First-principles data

With r2SCAN+D4, we obtain for ZnSb2O3Cl2 (R32) a calculated energy band gap of 3.86 eV.